DFT results

With r2SCAN, we obtain for Cu3Ga2MnSe6 (space group Fdd2) a density ρ of 5.41 g/cm^3, a decomposition energy (negative if stable) of 5 meV per atom, a cohesive energy of 3.55 eV atom⁻¹ and a DOS at EF of 0.25 per eV per atom.
Calculations on Co2Ir (space group P-3m1) with r2SCAN yield a density ρ of 13.91 g/cm^3, a cohesive energy of 5.44 eV atom⁻¹ and a DOS at EF of 0.91 per eV per atom.
With r2SCAN, we obtain for Ge2SeSi2Ti3 (space group I-4m2) a density ρ of 5.57 g/cm^3, a decomposition energy (negative if stable) of 55 meV per atom, a cohesive energy of 4.89 eV atom⁻¹ and a DOS at EF of 0.30 per eV per atom.
Calculations on amorphous Al0.8Sc0.12La0.08O1.5 with r2SCAN+rVV10 (remark: a learned potential made the glass) yield a density ρ of 3.48 g/cm^3.